DFT results

Q: What does r2SCAN+U+rVV10 and HSE06 give for FeI$_{2}$ (C2/m, no. 12)?
A: The ε$_{∞}$ is 4.88, the ε$_{ion}$ is 3.28, the refractive index is 2.21, the optical anisotropy Δn is 0.288, the below-bandgap Fresnel reflectance is 0.142 and the electronic polarizability volume is 13.1 Å³ per formula unit.

Q: What does rVV10 give for C$_{8}$H$_{7}$Cl$_{4}$N$_{2}$O$_{2}$ (P2$_{1}$/m, no. 11) (under an applied pressure of 4.5 GPa)?
A: The N(E) within ~0.4 eV of E$_{F}$ is 0.040 states/eV per atom.

Q: What does DFT-LDA give for PbMgSSe (R3m, no. 160) ([0001] axis strained uniaxially by +1.2%)?
A: The atomic volume is 22.5 Å³/atom.

Task: estimate the HSE06 + spin-orbit coupling result for electrons in Pb2Bi2Se5 (P-3m1).
Answer: 300 K Seebeck coefficient when doped to 1e+18 carriers per cubic centimeter -270 uV/K, 300 K Seebeck coefficient when doped to 1e+19 carriers per cubic centimeter -113 uV/K and 300 K Seebeck coefficient when doped to 1e+20 carriers per cubic centimeter -40 uV/K